We ran DFT (r2SCAN) on Nb4Sn2C (space group Pbam, #55) and found that its Nb 4d contribution to N(E_F) in states per eV per Nb atom is 0.71, its Sn 5s contribution to N(E_F) in states per eV per Sn atom is 0.012, its Sn 5p contribution to N(E_F) in states per eV per Sn atom is 0.14 and its C 2p contribution to N(E_F) in states per eV per C atom is 0.048.
When YRh2Zn4 (space group P4_2/mnm, #136) is calculated with DFT (r2SCAN), the Y 4d contribution to N(E_F) in states per eV per Y atom is 0.55, the Rh 4d contribution to N(E_F) in states per eV per Rh atom is 0.42 and the Zn 3d contribution to N(E_F) in states per eV per Zn atom is 0.012.
We ran DFT (r2SCAN) on VCr4Al (space group F-43m, #216) and found that its V 3d contribution to N(E_F) in states per eV per V atom is 0.21, its Cr 3d contribution to N(E_F) in states per eV per Cr atom is 0.51 and its Al 3p contribution to N(E_F) in states per eV per Al atom is 0.046.
When V3CrPt12 (space group P4/mmm, #123) is calculated with DFT (r2SCAN), the V 3d contribution to N(E_F) in states per eV per V atom is 1.46, the Cr 3d contribution to N(E_F) in states per eV per Cr atom is 0.96 and the Pt 5d contribution to N(E_F) in states per eV per Pt atom is 0.79.
When Fe2CoPt3 (space group Cmmm, #65) is calculated with DFT (r2SCAN), the Fe 3d contribution to N(E_F) in states per eV per Fe atom is 0.67, the Co 3d contribution to N(E_F) in states per eV per Co atom is 1.15 and the Pt 5d contribution to N(E_F) in states per eV per Pt atom is 0.25.
When Ba5Sr3 (space group Pmm2, #25) is calculated with DFT (r2SCAN), the Ba 5d contribution to N(E_F) in states per eV per Ba atom is 0.36 and the Sr 4d contribution to N(E_F) in states per eV per Sr atom is 0.31.
When Rh2SbTe (space group P-6m2, #187) is calculated with DFT (r2SCAN), the Rh 4d contribution to N(E_F) in states per eV per Rh atom is 0.56, the Sb 5s contribution to N(E_F) in states per eV per Sb atom is 0.048, the Sb 5p contribution to N(E_F) in states per eV per Sb atom is 0.30, the Te 5s contribution to N(E_F) in states per eV per Te atom is 0.058 and the Te 5p contribution to N(E_F) in states per eV per Te atom is 0.44.
When Y2Zr3Ni2 (space group C2/m, #12) is calculated with DFT (r2SCAN), the Y 4d contribution to N(E_F) in states per eV per Y atom is 1.03, the Zr 4d contribution to N(E_F) in states per eV per Zr atom is 1.14 and the Ni 3d contribution to N(E_F) in states per eV per Ni atom is 0.40.
When Ca2Ir3Al (space group R-3m) is calculated with DFT (r2SCAN), the Ca 3d contribution to N(E_F) in states per eV per Ca atom is 0.17, the Ir 5d contribution to N(E_F) in states per eV per Ir atom is 0.89 and the Al 3p contribution to N(E_F) in states per eV per Al atom is 0.30.
We ran DFT (r2SCAN) on Tl2BiW3O12 (space group R-3m, #166) and found that its Tl 6s contribution to N(E_F) in states per eV per Tl atom is 0.010, its Tl 6p contribution to N(E_F) in states per eV per Tl atom is 0.027, its Bi 6s contribution to N(E_F) in states per eV per Bi atom is 0.61, its Bi 6p contribution to N(E_F) in states per eV per Bi atom is 0.003, its W 5d contribution to N(E_F) in states per eV per W atom is 0.075 and its O 2p contribution to N(E_F) in states per eV per O atom is 0.15.
When PdAu6 (space group P4/mmm) is calculated with DFT (r2SCAN), the Pd 4d contribution to N(E_F) in states per eV per Pd atom is 0.29 and the Au 5d contribution to N(E_F) in states per eV per Au atom is 0.081.
We ran DFT (r2SCAN) on Ba9Ge3N2 (space group P-3m1, #164) and found that its Ba 5d contribution to N(E_F) in states per eV per Ba atom is 0.14, its Ge 4s contribution to N(E_F) in states per eV per Ge atom is 0.002, its Ge 4p contribution to N(E_F) in states per eV per Ge atom is 0.11 and its N 2p contribution to N(E_F) in states per eV per N atom is 0.10.
When Gd2AsCl2 (space group P-3m1, #164) is calculated with r2SCAN+rVV10, the Gd 5d contribution to N(E_F) in states per eV per Gd atom is 0.56, the Gd 4f contribution to N(E_F) in states per eV per Gd atom is 0.097, the As 4s contribution to N(E_F) in states per eV per As atom is 0.00, the As 4p contribution to N(E_F) in states per eV per As atom is 0.051 and the Cl 3p contribution to N(E_F) in states per eV per Cl atom is 0.038.
When Zr3Ni7P4 (space group C2/m, #12) is calculated with DFT (r2SCAN), the Zr 4d contribution to N(E_F) in states per eV per Zr atom is 0.53, the Ni 3d contribution to N(E_F) in states per eV per Ni atom is 0.51 and the P 3p contribution to N(E_F) in states per eV per P atom is 0.17.
When Sc3RhIn2AlGe2 (space group Amm2, #38) is calculated with DFT (r2SCAN), the Sc 3d contribution to N(E_F) in states per eV per Sc atom is 0.64, the Rh 4d contribution to N(E_F) in states per eV per Rh atom is 0.25, the In 5s contribution to N(E_F) in states per eV per In atom is 0.015, the In 5p contribution to N(E_F) in states per eV per In atom is 0.18, the Al 3p contribution to N(E_F) in states per eV per Al atom is 0.13 and the Ge 4s contribution to N(E_F) in states per eV per Ge atom is 0.017.
When CrNi6Zn3 (space group P21/m) is calculated with DFT (r2SCAN), the Cr 3d contribution to N(E_F) in states per eV per Cr atom is 1.16, the Ni 3d contribution to N(E_F) in states per eV per Ni atom is 0.95 and the Zn 3d contribution to N(E_F) in states per eV per Zn atom is 0.011.
When Pd11In5 (space group P2/m, #10) is calculated with DFT (r2SCAN), the Pd 4d contribution to N(E_F) in states per eV per Pd atom is 0.16, the In 5s contribution to N(E_F) in states per eV per In atom is 0.10 and the In 5p contribution to N(E_F) in states per eV per In atom is 0.17.
When Mg2PdZnGa (space group P21/m) is calculated with DFT (r2SCAN), the Pd 4d contribution to N(E_F) in states per eV per Pd atom is 0.13, the Zn 3d contribution to N(E_F) in states per eV per Zn atom is 0.005, the Ga 4s contribution to N(E_F) in states per eV per Ga atom is 0.057 and the Ga 4p contribution to N(E_F) in states per eV per Ga atom is 0.39.
When Y2Mn4Co3C3 (space group C2/c, #15) is calculated with DFT (r2SCAN), the Y 4d contribution to N(E_F) in states per eV per Y atom is 0.20, the Mn 3d contribution to N(E_F) in states per eV per Mn atom is 0.35, the Co 3d contribution to N(E_F) in states per eV per Co atom is 0.72 and the C 2p contribution to N(E_F) in states per eV per C atom is 0.098.
When Cu9Au2Ge (space group P4/mmm, #123) is calculated with DFT (r2SCAN), the Cu 3d contribution to N(E_F) in states per eV per Cu atom is 0.11, the Au 5d contribution to N(E_F) in states per eV per Au atom is 0.084, the Ge 4s contribution to N(E_F) in states per eV per Ge atom is 0.098 and the Ge 4p contribution to N(E_F) in states per eV per Ge atom is 0.55.
When Zr3TlS (space group Cmcm, #63) is calculated with DFT (r2SCAN), the Zr 4d contribution to N(E_F) in states per eV per Zr atom is 0.92, the Tl 6s contribution to N(E_F) in states per eV per Tl atom is 0.018, the Tl 6p contribution to N(E_F) in states per eV per Tl atom is 0.21 and the S 3p contribution to N(E_F) in states per eV per S atom is 0.048.
When ScNi2Ge2 (space group P4/nmm, #129) is calculated with DFT (r2SCAN), the Sc 3d contribution to N(E_F) in states per eV per Sc atom is 0.75, the Ni 3d contribution to N(E_F) in states per eV per Ni atom is 0.60, the Ge 4s contribution to N(E_F) in states per eV per Ge atom is 0.026 and the Ge 4p contribution to N(E_F) in states per eV per Ge atom is 0.31.
We ran DFT (r2SCAN) on Cu2RuGa (space group P4/mmm, #123) and found that its Cu 3d contribution to N(E_F) in states per eV per Cu atom is 0.11, its Ru 4d contribution to N(E_F) in states per eV per Ru atom is 0.96, its Ga 4s contribution to N(E_F) in states per eV per Ga atom is 0.050 and its Ga 4p contribution to N(E_F) in states per eV per Ga atom is 0.15.
When Y2Pt4AgAl3 (space group P-4m2, #115) is calculated with DFT (r2SCAN), the Y 4d contribution to N(E_F) in states per eV per Y atom is 0.75, the Pt 5d contribution to N(E_F) in states per eV per Pt atom is 0.18, the Ag 4d contribution to N(E_F) in states per eV per Ag atom is 0.066 and the Al 3p contribution to N(E_F) in states per eV per Al atom is 0.43.